compound  symmetry  system  theory  result
BaI₂·2H₂O  C2/c  -  DFT (r2SCAN)  highest phonon frequency 3584 cm-1; highest longitudinal phonon frequency at gamma 3584 cm-1; mean phonon frequency 829 cm-1; Debye temperature of the mean phonon frequency 1590 K; widest phonon gap 1879 cm-1; zero point energy 154.1 meV/atom
GeSbTe3  R-3  at 300 K  r2SCAN+rVV10  median free path (heat carriers) 33 nm; median speed (heat carriers) 1.5 km/s; median lifetime (heat carriers) 21 ps
LiGeTe2  R-3m  -  r2SCAN+rVV10  shear modulus 26 GPa; Young's modulus 64 GPa
Ru₄MnZr₅  P4/mmm  -  DFT (r2SCAN)  resistivity times mean free path along worst axis 21.1 ×10⁻¹⁶ Ω m²; spin polarisation of current 16 %
LaCdSnH  P4/nmm  -  DFT (r2SCAN)  states at Fermi level with spin-orbit coupling 0.07 per eV per atom
P42/mnm MgF2(100) on F-43m BN(110)  -  -  r2SCAN+rVV10 with HSE06 band edges  valence offset (film less substrate) -5.41 eV; conduction offset (film less substrate) -1.57 eV
Pd₄Ca₂Sb₃  Cmce  -  DFT (r2SCAN)  calculated band gap with spin-orbit coupling 0.00 eV
BiScCa₂O₆  R3̄  -  hybrid DFT (HSE06)  volume 13.1 Å³ per atom
MnCaF₆  R3̄  -  Slack's formula on r2SCAN+U's elastic constants  lattice thermal conductivity at 300 K by Slack's formula 4.4 W/(m K)
Al₂Cu₂TeSe₃  C2  silicon substitutional on aluminum  hybrid DFT (HSE06)  transition level above valence band (+1/0) 1.58 eV; transition level below conduction band (+1/0) 0.51 eV; transition level above valence band (0/-1) 1.62 eV; transition level below conduction band (0/-1) 0.47 eV
MnFe2Pt  R-3m  on the lattice of MnFe2Ni  DFT-PBEsol  lowest optical phonon at the zone centre (negative if imaginary) 106.1 cm⁻¹
AlPdCaBa  R3m  -  r2SCAN+rVV10  unscreened plasma energy of free electrons 3.50 eV; least unscreened plasma energy over polarisations 2.25 eV; lowest plasmon 8.20 eV; plasmonic quality −ε1/ε2 at 633 nm 1.4; sunlight absorbed by an opaque piece 35 %; daylight through a 10 nm film 54 %